r²SCAN predicts that SrCu₅Zn₇ (Imm2, no. 44) has an electric field gradient (EFG) Vzz at strontium nuclei of 4.59 ×10²¹ V/m², a quadrupole asymmetry parameter for strontium of 0.02, a magnitude of e²qQ/h at the Sr site of 33.9 MHz and a highest nuclear quadrupole resonance frequency of strontium of 5.64 MHz.

r²SCAN predicts that La₂ScIn₃ (P4/mmm, no. 123) has an electric field gradient (EFG) Vzz at lanthanum nuclei of -4.93 ×10²¹ V/m², a quadrupole asymmetry parameter for lanthanum of 0.00, a magnitude of e²qQ/h at the La site of 24.6 MHz, a highest nuclear quadrupole resonance frequency of lanthanum of 5.26 MHz, an electric field gradient (EFG) Vzz at scandium nuclei of 0.84 ×10²¹ V/m² and a quadrupole asymmetry parameter for scandium of 0.00.

r²SCAN predicts that MgHf2CoIr2Al2 (P-4m2) has an electric field gradient (EFG) Vzz at magnesium nuclei of 0.24 ×10²¹ V/m², a quadrupole asymmetry parameter for magnesium of 0.00, a magnitude of e²qQ/h at the Mg site of 1.16 MHz, a highest nuclear quadrupole resonance frequency of magnesium of 0.349 MHz and a quadrupole asymmetry parameter for hafnium of 0.72.

r²SCAN predicts that SrAc₂H₈ (Immm, no. 71) has an electric field gradient (EFG) Vzz at strontium nuclei of 2.52 ×10²¹ V/m², a quadrupole asymmetry parameter for strontium of 0.09, a magnitude of e²qQ/h at the Sr site of 18.6 MHz, a highest nuclear quadrupole resonance frequency of strontium of 3.09 MHz, an electric field gradient (EFG) Vzz at actinium nuclei of -10.2 ×10²¹ V/m² and a quadrupole asymmetry parameter for actinium of 0.49.

r2SCAN+rVV10 predicts that Sr8P5Se (I-4) has an electric field gradient (EFG) Vzz at selenium nuclei of 3.88 ×10²¹ V/m² and a quadrupole asymmetry parameter for selenium of 0.00.

r²SCAN gives Ba₂MgAg₄Sn₃ (P4̄m2, no. 115) an electric field gradient (EFG) Vzz at barium nuclei of 3.37 ×10²¹ V/m², a quadrupole asymmetry parameter for barium of 0.60, a magnitude of e²qQ/h at the Ba site of 19.2 MHz, a highest nuclear quadrupole resonance frequency of barium of 10.2 MHz, an electric field gradient (EFG) Vzz at magnesium nuclei of 1.26 ×10²¹ V/m² and a quadrupole asymmetry parameter for magnesium of 0.00.

r2SCAN+rVV10 predicts that CsNaTiBr₆ (P312, no. 149) has an electric field gradient (EFG) Vzz at cesium nuclei of -4.81 ×10²¹ V/m², a quadrupole asymmetry parameter for cesium of 0.00, a magnitude of e²qQ/h at the Cs site of 0.399 MHz, a highest nuclear quadrupole resonance frequency of cesium of 0.085 MHz, an electric field gradient (EFG) Vzz at sodium nuclei of 0.24 ×10²¹ V/m² and a quadrupole asymmetry parameter for sodium of 0.00.

r²SCAN gives BaSrGe4 (Immm) an electric field gradient (EFG) Vzz at barium nuclei of 2.44 ×10²¹ V/m², a quadrupole asymmetry parameter for barium of 0.50, a magnitude of e²qQ/h at the Ba site of 13.9 MHz, a highest nuclear quadrupole resonance frequency of barium of 7.26 MHz, an electric field gradient (EFG) Vzz at strontium nuclei of -3.05 ×10²¹ V/m² and a quadrupole asymmetry parameter for strontium of 0.92.

r²SCAN gives Ta₂MoAu (P4/mmm, no. 123) an electric field gradient (EFG) Vzz at tantalum nuclei of 3.28 ×10²¹ V/m², a quadrupole asymmetry parameter for tantalum of 0.00, a magnitude of e²qQ/h at the Ta site of 251 MHz, a highest nuclear quadrupole resonance frequency of tantalum of 53.9 MHz, an electric field gradient (EFG) Vzz at molybdenum nuclei of 7.00 ×10²¹ V/m² and a quadrupole asymmetry parameter for molybdenum of 0.00.

r²SCAN gives HfNiRhPd (Pmmm, no. 47) an electric field gradient (EFG) Vzz at hafnium nuclei of 2.81 ×10²¹ V/m², a quadrupole asymmetry parameter for hafnium of 0.48, a magnitude of e²qQ/h at the Hf site of 229 MHz, a highest nuclear quadrupole resonance frequency of hafnium of 47.9 MHz, an electric field gradient (EFG) Vzz at nickel nuclei of 1.44 ×10²¹ V/m² and a quadrupole asymmetry parameter for nickel of 0.19.

r²SCAN predicts that Pd₇InS₂ (I4/mmm, no. 139) has an electric field gradient (EFG) Vzz at indium nuclei of -1.30 ×10²¹ V/m², a quadrupole asymmetry parameter for indium of 0.00, a magnitude of e²qQ/h at the In site of 24.3 MHz, a highest nuclear quadrupole resonance frequency of indium of 4.05 MHz, an electric field gradient (EFG) Vzz at sulfur nuclei of 0.75 ×10²¹ V/m² and a quadrupole asymmetry parameter for sulfur of 0.00.

r2SCAN+rVV10 predicts that C₉H₁₄ClN₃O₃ (P2₁, no. 4) has an electric field gradient (EFG) Vzz at chlorine nuclei of 2.18 ×10²¹ V/m², a quadrupole asymmetry parameter for chlorine of 0.53, a magnitude of e²qQ/h at the Cl site of 4.32 MHz and a highest nuclear quadrupole resonance frequency of chlorine of 2.26 MHz.

r²SCAN predicts that Pd₁₂Pt₅Ag (C2/m, no. 12) has an electric field gradient (EFG) Vzz at silver nuclei of -0.65 ×10²¹ V/m² and a quadrupole asymmetry parameter for silver of 0.82.

r2SCAN+U+rVV10 gives Cu(NH3)2CO3 (P21/c) an electric field gradient (EFG) Vzz at copper nuclei of -10.8 ×10²¹ V/m², a quadrupole asymmetry parameter for copper of 0.06, a magnitude of e²qQ/h at the Cu site of 57.2 MHz, a highest nuclear quadrupole resonance frequency of copper of 28.6 MHz, an electric field gradient (EFG) Vzz at carbon nuclei of 2.87 ×10²¹ V/m² and a quadrupole asymmetry parameter for carbon of 0.24.

r²SCAN gives Y2Pt3InGa4 (P-4m2) an electric field gradient (EFG) Vzz at yttrium nuclei of 5.63 ×10²¹ V/m², a quadrupole asymmetry parameter for yttrium of 0.02, an electric field gradient (EFG) Vzz at indium nuclei of -3.74 ×10²¹ V/m², a quadrupole asymmetry parameter for indium of 0.00, a magnitude of e²qQ/h at the In site of 69.7 MHz and a highest nuclear quadrupole resonance frequency of indium of 11.6 MHz.

r²SCAN gives Zr₄RhPt (I422, no. 97) an electric field gradient (EFG) Vzz at zirconium nuclei of 8.51 ×10²¹ V/m², a quadrupole asymmetry parameter for zirconium of 0.86, a magnitude of e²qQ/h at the Zr site of 36.2 MHz, a highest nuclear quadrupole resonance frequency of zirconium of 9.80 MHz, an electric field gradient (EFG) Vzz at rhodium nuclei of -9.18 ×10²¹ V/m² and a quadrupole asymmetry parameter for rhodium of 0.00.

r2SCAN+U gives Rb₂Mn(SeO₄)₂·6H₂O (P2₁/c, no. 14) an electric field gradient (EFG) Vzz at rubidium nuclei of 1.83 ×10²¹ V/m², a quadrupole asymmetry parameter for rubidium of 0.62, a magnitude of e²qQ/h at the Rb site of 5.91 MHz, a highest nuclear quadrupole resonance frequency of rubidium of 3.14 MHz, an electric field gradient (EFG) Vzz at manganese nuclei of -2.89 ×10²¹ V/m² and a quadrupole asymmetry parameter for manganese of 0.39.

r²SCAN gives Na₆O(AsO₄)Br (F4̄3m, no. 216) an electric field gradient (EFG) Vzz at sodium nuclei of 2.50 ×10²¹ V/m², a quadrupole asymmetry parameter for sodium of 0.29, a magnitude of e²qQ/h at the Na site of 6.29 MHz, a highest nuclear quadrupole resonance frequency of sodium of 3.19 MHz, an electric field gradient (EFG) Vzz at arsenic nuclei of 0.00 ×10²¹ V/m² and an electric field gradient (EFG) Vzz at bromine nuclei of 0.00 ×10²¹ V/m².

r²SCAN predicts that Ni2Pt (Immm) has an electric field gradient (EFG) Vzz at nickel nuclei of -0.61 ×10²¹ V/m², a magnitude of e²qQ/h at the Ni site of 2.39 MHz and a highest nuclear quadrupole resonance frequency of nickel of 1.21 MHz.

r2SCAN+U+rVV10 predicts that CrVI₄ (P1̄, no. 2) has an electric field gradient (EFG) Vzz at chromium nuclei of -6.65 ×10²¹ V/m², a quadrupole asymmetry parameter for chromium of 0.45, a magnitude of e²qQ/h at the Cr site of 24.1 MHz, a highest nuclear quadrupole resonance frequency of chromium of 12.5 MHz, an electric field gradient (EFG) Vzz at vanadium nuclei of 1.03 ×10²¹ V/m² and a quadrupole asymmetry parameter for vanadium of 0.67.

r²SCAN gives Rh₂O₃ (R3̄c, no. 167) an electric field gradient (EFG) Vzz at rhodium nuclei of 0.136 ×10²¹ V/m², a quadrupole asymmetry parameter for rhodium of 0.00, an electric field gradient (EFG) Vzz at oxygen nuclei of -5.36 ×10²¹ V/m², a quadrupole asymmetry parameter for oxygen of 0.28, a magnitude of e²qQ/h at the O site of 3.32 MHz and a highest nuclear quadrupole resonance frequency of oxygen of 0.981 MHz.

r2SCAN+U predicts that CoP₃O₉ (P1̄, no. 2) has an electric field gradient (EFG) Vzz at cobalt nuclei of 13.0 ×10²¹ V/m², a quadrupole asymmetry parameter for cobalt of 0.04, a magnitude of e²qQ/h at the Co site of 132 MHz and a highest nuclear quadrupole resonance frequency of cobalt of 28.2 MHz.

r²SCAN predicts that Hf4InSiC2 (P-6m2) has an electric field gradient (EFG) Vzz at indium nuclei of -24.9 ×10²¹ V/m², a quadrupole asymmetry parameter for indium of 0.00, a magnitude of e²qQ/h at the In site of 465 MHz, a highest nuclear quadrupole resonance frequency of indium of 77.5 MHz, an electric field gradient (EFG) Vzz at silicon nuclei of -8.31 ×10²¹ V/m² and a quadrupole asymmetry parameter for silicon of 0.00.

r2SCAN+U+rVV10 gives Mo(SO₄)₂ (P1̄, no. 2) an electric field gradient (EFG) Vzz at molybdenum nuclei of -10.3 ×10²¹ V/m², a quadrupole asymmetry parameter for molybdenum of 0.51, a magnitude of e²qQ/h at the Mo site of 5.47 MHz, a highest nuclear quadrupole resonance frequency of molybdenum of 1.57 MHz, an electric field gradient (EFG) Vzz at sulfur nuclei of -5.55 ×10²¹ V/m² and a quadrupole asymmetry parameter for sulfur of 0.34.